Calculated properties

orthorhombic Ac$_3$FeO$_6$ in Cmc2$_1$ by r2SCAN+U shifted to the HSE06 gap => refractive index at 589 nm (along a) 1.99, refractive index at 589 nm (along b) 1.99, refractive index at 589 nm (along c) 2.01
trigonal BaTiV$_2$O$_8$ in P$\bar{3}$m1, electrons by HSE06 + spin-orbit coupling => Seebeck coefficient at 600 K (doping 1e+18 per cm³) -691 μV/K, Seebeck coefficient at 600 K (doping 1e+19 per cm³) -493 μV/K, Seebeck coefficient at 600 K (doping 1e+20 per cm³) -298 μV/K, Seebeck coefficient at 600 K (doping 1e+21 per cm³) -123 μV/K
tetragonal ScRu$_2$Sn in P4/mmm by r²SCAN => elastic constant (C11) 298 GPa, elastic constant (C12) 140 GPa, elastic constant (C13) 116 GPa, elastic constant (C33) 313 GPa, elastic constant (C44) 84.9 GPa, elastic constant (C66) 101 GPa
monoclinic CsZnCrTe$_3$ in P2$_1$/m by r2SCAN+rVV10 shifted to the HSE06 gap => refractive index at long wavelengths 2.87, electronic permittivity 8.24, refractive index at 589 nm 3.00, birefringence at long wavelengths 0.382, birefringence at 589 nm 0.685, onset of direct absorption at 1 per μm 1.13 eV
triclinic Mg$_2$MnTaO$_6$ in P1 by r2SCAN+U => mean Bader basin volume (Mg) 4.7 Å³, mean Bader basin volume (Mn) 8.1 Å³, mean Bader basin volume (Ta) 9.0 Å³, mean Bader basin volume (O) 13.3 Å³
hexagonal Sc$_5$Si$_3$ in P6$_3$/mcm by r²SCAN => lattice constant a 7.890 Å, lattice constant c 5.839 Å; vs experiment: a = 7.861, c = 5.812 Å (Mn5Si3 type)
rhombohedral Ga$_7$Se$_{10}$ in R32, Br substitutional on Se (BrSe), Wyckoff position 9d at (0.59, 0, 0), chemical potential limit that minimizes the defect formation energy by r2SCAN+rVV10 with HSE06 band edges (remark: further charges may be stable) => formation energy with Fermi level in mid gap 0.72 eV
tetragonal CuMn$_2$WN$_4$ in I$\bar{4}$ by r²SCAN => density 7.17 g/cm³, cohesive energy 5.07 eV/atom, states at Fermi level 0.40 per eV per atom
monoclinic CaNiSi$_4$O$_{10}$ in P2 by r2SCAN+U => energy above hull 59 meV/atom, density 3.02 g/cm³
hexagonal Na$_6$MnTe$_4$(11$\bar{2}$0) slab in P6$_3$mc, terminated by Na (out of NaTe) over Te (out of NaTe) and Na by r2SCAN+rVV10 => moment within spheres of topmost atoms (Mn) 4.36 μB
monoclinic strontium yttrium tantalate in P2$_1$/c, N substitutional on O (NO), 4e site (0.35, 0.23, 0.04) by r2SCAN with HSE06 band edges (remark: further charges may be stable) => zero phonon line (electron capture at charge 0) 3.26 eV, relaxation energy (electron capture at charge 0) 1.31 eV, mean phonon energy (electron capture at charge 0) 50 meV, lower bound on the Huang Rhys factor (electron capture at charge 0) 26.4, emission peak if radiative (electron capture at charge 0) 1.95 eV
YB in Cmcm by r²SCAN => resistivity rise at 300 K 0.42 % per K, resistivity at 77 K 2.7 μΩ cm, resistivity of 8nm wire along best of three axes at 300 K 19 μΩ cm, current weighted mean free path at 300 K 6.0 nm, Drude lifetime at 300 K 11 fs, electronic thermal conductivity by Wiedemann Franz at 300 K 33 W/(m K)
tetragonal CsLiS in P4/nmm by r2SCAN+rVV10 => electron mass (in the ab plane) 0.48 m_e
Pb$_3$Sr/amorphous HfO$_2$ by r²SCAN (remark: a learned potential made the glass; this method failed a lab check: effective work function on HfO₂) => effective work function 3.44 eV
rhombohedral ordered Cd$_{0.8}$Mg$_{0.2}$S$_{0.8}$Se$_{0.2}$ in R3m by r2SCAN0+SOC => volume 25 Å³/atom
Gd6NiCl10 in P-1 by r2SCAN+rVV10 => electrons per atom (filled shells, Cl 3p) 5.4, band centre from the valence band top (filled shells, Cl 3p) -5.67 eV